DFT results

r²SCAN+rVV10 run on YPSe2S2 (space group P-1) finished: formation energy per atom = -1.1 eV/atom
r²SCAN+rVV10 run on cubic OsCs4H6 (space group Im-3m, no. 229) finished: Bader volume averaged over Cs sites = 46.1 Å³, Bader volume averaged over Os sites = 19.9 Å³, Bader volume averaged over H sites = 12.9 Å³
r²SCAN run on orthorhombic CuLaSrGe3 (space group Fmmm, no. 69) finished: Bader volume averaged over Sr sites = 19.1 Å³, Bader volume averaged over La sites = 24.0 Å³, Bader volume averaged over Cu sites = 19.3 Å³, Bader volume averaged over Ge sites = 25.4 Å³
r²SCAN + spin-orbit coupling run on AgAuTeSe3 (space group P21/m) (remark: The undoped crystal's own electrons and holes change the coefficient by 10 μV/K or more up to 10¹⁹ per cm³ at 300 K, up to 10²⁰ at 600 K and up to 10²⁰ at 900 K, and the second set's often at heavier doping and lower temperature too. Those values hang on the overlap, and on giving electrons and holes the same relaxation time. r2SCAN can close a real gap. HSE06 gives these bands a gap of 0.28 eV) finished: undoped electrical conductivity over relaxation time at 300 K = 1.7 ×10¹⁸ per Ω m s, undoped electrical conductivity over relaxation time at 600 K = 3.9 ×10¹⁸ per Ω m s, undoped electrical conductivity over relaxation time at 900 K = 7.0 ×10¹⁸ per Ω m s
r²SCAN run on monoclinic RuMgBi2O6 (space group P21/c, no. 14) finished: atomization energy per atom = 4.53 eV/atom, density ρ = 8.54 g/cc, ΔHf (incl. SOC) = -1.479 eV/atom
r²SCAN run on V7Sn (space group I4/mmm) finished: occupation n_3d per V atom = 4.0, barycentre of the filled part of the V 3d band referenced to the Fermi energy = -1.62 eV, occupation n_5s per Sn atom = 1.3, barycentre of the filled part of the Sn 5s band referenced to the Fermi energy = -8.59 eV, occupation n_5p per Sn atom = 3.3, barycentre of the filled part of the Sn 5p band referenced to the Fermi energy = -3.52 eV
r²SCAN run on Ti5CuNi2 (space group P42/mmc) finished: density ρ = 6.111 g/cc, mean nearest-neighbour distance = 2.632 Å, unit-cell edge length a = 6.131 Å, c-axis length = 6.075 Å
DD-RSH-CAM run on titanite-type CaGe2O5 (space group C2/c, no. 15), Ca_Ge, site 4a at 0 0 0 finished: transition level ε(+2/-1) measured from the VBM = 1.98 eV, transition level ε(+2/-1) measured down from the CBM = 4.38 eV, transition level ε(-1/-2) measured from the VBM = 3.03 eV, transition level ε(-1/-2) measured down from the CBM = 3.34 eV
r²SCAN run on Rb2Pd3S4 (space group Fmmm) finished: Froehlich coupling parameter of the electron polaron = 2.34, polaron binding energy for electrons = 31 meV, electron effective mass including polaronic renormalisation = 1.6 m_0, hole polaron coupling constant (Froehlich alpha) = 2.88, binding energy of the hole polaron = 38 meV, hole polaron effective mass = 3.2 m_0
r²SCAN run on monoclinic SnGaIn4 (space group C2/m, no. 12) finished: occupation n_4p per Ga atom = 2.0, barycentre of the filled part of the Ga 4p band referenced to the Fermi energy = -3.69 eV, occupation n_5s per Sn atom = 1.5, barycentre of the filled part of the Sn 5s band referenced to the Fermi energy = -6.80 eV, occupation n_5p per Sn atom = 2.4, barycentre of the filled part of the Sn 5p band referenced to the Fermi energy = -2.90 eV
HSE run on orthorhombic FePS (space group Pmn21, no. 31) finished: computed bandgap = 0.0 eV [experimental value: FePS (arsenopyrite type, P21/c): band gap 0.25 eV (ceramic, thermal gap, from resistivity above 500 K, resistivity vs temperature)]
r²SCAN+rVV10 run on SrGeTeO6(11-22)/Ag5SbS4(110) stack finished: ideal work of separation = 0.704 J/m2, d_min (film–substrate) = 2.16 Å, interfacial dipole energy = -0.183 eV
r²SCAN+rVV10 run on PaSc (space group P-6m2) finished: volume = 24 Å³ per atom
r²SCAN run on Mg7SiN6 (space group Ibam) finished: shear modulus μ = 90 GPa, E = 220 GPa
r²SCAN run on tetragonal ZrLiP (space group I4/mmm, no. 139) finished: Zr quadrupolar coupling constant CQ (absolute value) = 6.49 MHz, highest Zr NQR frequency = 1.95 MHz, principal EFG component Vzz at the P site = 1.67 ×10²¹ V/m², EFG asymmetry (P) = 0.00
r²SCAN run on cubic SnPdCoTi (space group F-43m, no. 216) finished: computed SOC-corrected band gap = 0.00 eV